Computed values

Within r2SCAN+U, AgCrF6 (space group P-1) is found to have a shear modulus of 17 GPa and an E of 43 GPa.
ScCu6Al6 (space group Immm) was studied in r2SCAN, where its elastic tensor component C11 equals 230 GPa, its elastic tensor component C12 equals 63.0 GPa, its elastic tensor component C13 equals 82.3 GPa, its elastic tensor component C22 equals 284 GPa, its elastic tensor component C23 equals 49.9 GPa and its elastic tensor component C33 equals 258 GPa.
Mn6Co5Ge (space group Cmmm) was studied in r2SCAN with spin–orbit coupling, where its spin magnetisation equals 2.12 T.
Within r2SCAN, H hopping between interstitial positions in boron nitride (hexagonal, charge state -1) (remark: this method missed its lab check) is found to have a (0 0 1) in-plane migration barrier of 0.35 eV.
Within r2SCAN+rVV10, SbAs2 (space group C2/m) is found to have an elastic tensor component C46 of 4.3 GPa.
PbMg2Zn2SeTe4 (space group Cm) (using the HgMg2Zn2SeTe4 cell parameters) was studied in PBEsol, where its hole conductivity effective mass (directional harmonic mean) equals 0.359 m₀.
Within HSE06, WCoNi (space group C2) is found to have a computed energy gap of 0.00 eV.
Within r2SCAN, a-Mo63B27Zr10 (remark: a learned potential made the glass) is found to have a gravimetric density of 8.600 g/cm³ and a formation energy per atom (E_form) of -0.015 eV atom⁻¹.
double perovskite barium nickel tungstate was studied in r2SCAN, where its Ni spin moment equals 1.68 μB. In the lab, it shows an ordered moment of 2.3 μB (perovskite, for Ni, neutron diffraction).
zinc hexafluoroantimonate (space group P-1) was studied in r2SCAN+rVV10, where its Zn 3d PDOS per atom integrated over occupied states equals 10, its DOS-weighted average of E − E_VBM over occupied Zn 3d states equals -2.32 eV, its Sb 5s PDOS per atom integrated over occupied states equals 0.6, its DOS-weighted average of E − E_VBM over occupied Sb 5s states equals -7.02 eV, its Sb 5p PDOS per atom integrated over occupied states equals 0.8 and its DOS-weighted average of E − E_VBM over occupied Sb 5p states equals -3.59 eV.
the PbTi0.75Hf0.25O3–LaSc0.75Ga0.25O3 heterointerface, pseudomorphic on LaSc0.75Ga0.25O3(001) was studied in a dielectric-dependent hybrid with spin–orbit coupling (remark: this method failed a lab check: barrier for electrons), where its conduction band offset ΔE_c (positive if lower in PbTi0.75Hf0.25O3) equals 2.906 eV.
glassy B0.43C0.26N0.09H0.22 (mass density 2.333 g cm⁻³) was studied in r2SCAN with HSE06's shift (remark: a learned potential made the glass; this method failed a lab check: refractive index), where its refractive index at 633 nm equals 2.830.
Y2Pd3PtIn2 (space group P3m1) was studied in r2SCAN, where its formation energy from the elements equals -0.94 eV atom⁻¹.
SrCa2Te2Se (space group C2/m) was studied in HSE06, where its formation energy from the elements equals -1.97 eV atom⁻¹.
IrTe2Cl (space group R3m) was studied in r2SCAN+rVV10, where its energy offset between the first and second valence bands equals 0.00 eV.
NaCdInBr6 (space group P312) was studied in r2SCAN+rVV10, where its formation energy from the elements equals -1.18 eV atom⁻¹.
Within r2SCAN, TlPb2Ta3O10 (space group P4/mmm) is found to have a computed minimum direct band gap of 3.19 eV and a computed band-gap energy (incl. SOC) of 2.38 eV.
Within HSE06, Gd2La2O3N (space group Pm) is found to have a total magnetic moment per atom of 1.75 μB per atom.
AgZnF6 (space group P-31c) was studied in r2SCAN, where its band gap pressure coefficient equals -0.1 meV/GPa, its computed bandgap volume deformation potential α_V equals 0.00 eV, its computed direct-gap volume deformation potential a_V equals 0.03 eV, its fractional change in magnetic moment per fractional change in volume equals -0.22 and its hydrostatic bulk modulus equals 40.5 GPa.
Within r2SCAN+rVV10, MgIn5Se8 (space group F-43m) is found to have an Im ε_inter at ħω = 3 eV of 3.1 and an Im ε_inter at ħω = 5 eV of 10.
Within MACE-MPA-0 (machine-learned potential), IrPt3Cu2Al3 (space group Pmm2) is found to have a formation energy from the elements of -0.24 eV atom⁻¹.
Rb2TlBi (space group P21/m) was studied in HSE06, where its computed minimum direct band gap equals 0.63 eV, its computed band-gap energy (incl. SOC) equals 0.24 eV and its computed direct gap E_g,dir with spin-orbit coupling included equals 0.24 eV.
Y4AuAsSe2 (space group Imma) was studied in PBEsol, where its formation energy from the elements equals -1.49 eV atom⁻¹.
Within r2SCAN with spin–orbit coupling, electron transport in alpha-molybdenum digermanide (remark: The undoped crystal's own electrons and holes change the coefficient by 10 μV/K or more up to 10²⁰ per cm³ at 300 K, up to 10²⁰ at 600 K and up to 10²¹ at 900 K, and the second set's often at heavier doping and lower temperature too. Those values, of which some even have their sign reversed, hang on the overlap, and on giving electrons and holes the same relaxation time) is found to have a 600 K Seebeck coefficient when doped to 1e+18 carriers per cubic centimeter of 1 μV/K and a 600 K Seebeck coefficient when doped to 1e+21 carriers per cubic centimeter of -44 μV/K.
A Li_{Mg} center in T2-MgAl2C2 was studied in HSE06, where its (0/-1) level relative to the valence band maximum equals 0.02 eV and its (0/-1) level's depth below the conduction band minimum equals 2.47 eV.
Within r2SCAN, Cr5Al (space group Cmmm) is found to have a Cr 3d PDOS per atom integrated over occupied states of 5.1, an occupied Cr 3d band center relative to the Fermi level of -2.47 eV, an Al 3p PDOS per atom integrated over occupied states of 2.5 and an occupied Al 3p band center relative to the Fermi level of -3.44 eV.
Rb2KWCl8 (space group P-1) was studied in HSE06, where its size of the largest magnetic moment inside any tungsten atomic sphere equals 0.60 μB.
In2Ga3As3Sb2 (space group R3m) (+1.5% [0001] uniaxial strain) was studied in PET-OMat-S+D3(BJ) (machine-learned potential), where its mean atomic volume equals 27.8 Å³/atom.
the (1 1 2) ErNiZnSi2 surface (space group I-4m2) (nonmagnetic calculation) was studied in r2SCAN, where its E_vac − E_F equals 4.49 eV.
C6H10O6 (space group C2) was studied in r2SCAN+rVV10, where its energy above the hull (EAH) equals 216 meV/atom, its cohesive energy E_c equals 4.55 eV atom⁻¹ and its volumetric mass density equals 1.56 g/cm³.
Sc3InB4 (space group Pmmm) was studied in r2SCAN, where its C_abs/V of a small sphere in water (400–700 nm) equals 15 μm²/μm³ and its C_abs/V of a small sphere in water (700–1350 nm) equals 8.2 μm²/μm³.
Within PBEsol, FePt2Ga (space group I4/mmm) (+1% uniaxial strain along [001]) is found to have an a of 3.887 Å, a c-axis lattice parameter of 7.399 Å, a volumetric mass density of 15.32 g/cm³, a nearest-neighbor distance averaged over all atoms of 2.683 Å, a shortest Pt–neighbor distance in the first coordination shell of 2.683 Å and a longest Pt bond length in the first coordination shell of 2.748 Å.